Q: What does MACE-MPA-0 (machine-learned potential) give for orthorhombic CuPdNi2Al2 (Amm2, #38)?
A: The cell volume (12 atoms) is 152.8 Å³.

Q: What does PET-OMat-S (machine-learned potential) give for hexagonal Ga6BSi2 (P-62m, #189)?
A: The cell volume (9 atoms) is 148.6 Å³.

Q: What does r2SCAN meta-GGA give for tetragonal FeCuAl2 (I4/mmm, #139)?
A: The cell volume (8 atoms) is 102.2 Å³.

Task: estimate the DFT-LDA result for cubic Ta3Pd (Pm-3n, #223).
Answer: cell volume (Z = 2) 131.9 Å³

Q: What does SevenNet-l3i5 (machine-learned potential) give for monoclinic Mg4ZnCdO6 (Cm, #8)?
A: The cell volume is 311.5 Å³ and the number of atoms in the cell is 24.

Q: What does HSE06 hybrid DFT give for trigonal Cd6SeTe5 (P3m1, #156)?
A: The cell volume is 412.0 Å³ and the number of atoms in the cell is 12.

Task: estimate the GGA-PBEsol result for cubic YP (Fm-3m, #225).
Answer: cell volume (Z = 4) 175.9 Å³ and volume per atom 21.99 Å³

Q: What does GGA-PBEsol give for orthorhombic CaZrSe3 (Pnma, #62)?
A: The cell volume (Z = 4) is 478.6 Å³.

Q: What does r2SCAN meta-GGA give for LiEuCdGe (F-43m)?
A: The cell volume (Z = 4) is 345.8 Å³ and the volume per atom is 21.61 Å³.

Q: What does r2SCAN meta-GGA give for orthorhombic HfZr5Pt3 (Fmmm, #69)?
A: The cell volume (Z = 8) is 1454 Å³.

Q: What does PET-OMAD-S (machine-learned potential) give for orthorhombic Hf4CN (Cmmm, #65)?
A: The cell volume (12 atoms) is 186.1 Å³.

Q: What does SevenNet-0 (machine-learned potential) give for monoclinic La6Co2N (C2/m, #12) (remark: doubtful: it relaxed to a cell whose proportions differ from the given one's by over 8%)?
A: The cell volume is 504.8 Å³, the number of atoms in the cell is 18 and the volume per atom is 28.04 Å³.

Q: What does r2SCAN+rVV10 give for monoclinic Hg2TcO2F4 (C2/m, #12)?
A: The cell volume (18 atoms) is 269.8 Å³ and the volume per atom is 14.99 Å³.

Task: estimate the r2SCAN meta-GGA result for orthorhombic La2Ni2Ag (Cmmm, #65).
Answer: cell volume 219.6 Å³, number of formula units Z 2 and volume per atom 21.96 Å³

Task: estimate the GGA-PBEsol result for orthorhombic TaNi3AlGa (Pmmm, #47).
Answer: cell volume 149.3 Å³ and number of formula units Z 2

Task: estimate the DFT-LDA result for rhombohedral ordered Sc0.5Al0.5N (R-3m, #166).
Answer: cell volume (hexagonal axes, 12 atoms) 114.1 Å³ and volume per atom 9.509 Å³

Q: What does r2SCAN meta-GGA give for tetragonal Mo4CrSi3 (I4/mcm, #140)?
A: The cell volume (Z = 4) is 437.8 Å³.

Q: What does GGA-PBE give for FeB-type YNi (Pnma)?
A: The cell volume is 162.4 Å³, the number of atoms in the cell is 8 and the volume per atom is 20.30 Å³.

Task: estimate the PBE+U result for orthorhombic Ca4ScV2O9 (Fmm2, #42).
Answer: cell volume 819.2 Å³ and number of formula units Z 4

Task: estimate the HSE06 hybrid DFT result for orthorhombic ordered Ga0.75Al0.25P0.5As0.5 (Fmm2, #42).
Answer: cell volume (32 atoms) 690.2 Å³

Q: What does HSE06+D3 give for tetragonal In2SnTe (I-42d, #122)?
A: The cell volume is 554.4 Å³ and the number of atoms in the cell is 16.

Q: What does r2SCAN+rVV10 give for rhombohedral AgBiTe2 (R-3m, #166)?
A: The cell volume (hexagonal axes, Z = 3) is 348.4 Å³ and the volume per atom is 29.03 Å³.

Q: What does r2SCAN meta-GGA give for TiNi6Cu (P4/mmm)?
A: The cell volume (Z = 1) is 88.48 Å³ and the volume per atom is 11.06 Å³.

Task: estimate the GGA-PBE result for tetragonal BaPbRu2O6 (P4/nbm, #125).
Answer: cell volume 260.6 Å³ and number of formula units Z 2

Q: What does r2SCAN meta-GGA give for hexagonal BaAlBO4 (P63, #173)?
A: The cell volume is 177.9 Å³, the number of atoms in the cell is 14 and the volume per atom is 12.71 Å³.

Q: What does r2SCAN meta-GGA give for tetragonal Zr4NbC5 (I4/m, #87)?
A: The cell volume (20 atoms) is 253.0 Å³ and the volume per atom is 12.65 Å³.

Q: What does r2SCAN meta-GGA give for hexagonal Ti2MnN (P63/mmc, #194)?
A: The cell volume is 104.9 Å³ and the number of atoms in the cell is 8.

Task: estimate the r2SCAN meta-GGA result for cubic Mg2Zn (Fm-3m, #225).
Answer: cell volume (12 atoms) 263.9 Å³

Q: What does PET-OMat-S (machine-learned potential) give for InAl3PAs3 (Pmm2)?
A: The cell volume is 193.3 Å³ and the number of formula units Z is 1.

Q: What does GGA-PBEsol give for MoN (I4/mmm)?
A: The cell volume (Z = 4) is 91.07 Å³.

Q: What does GGA-PBEsol give for tetragonal ScTiCu4In2 (P4/mmm, #123)?
A: The cell volume is 121.3 Å³, the number of atoms in the cell is 8 and the volume per atom is 15.16 Å³.

Task: estimate the r2SCAN+D3(BJ) result for trigonal Hf2SnS4Se2 (P3m1, #156).
Answer: cell volume (Z = 1) 211.4 Å³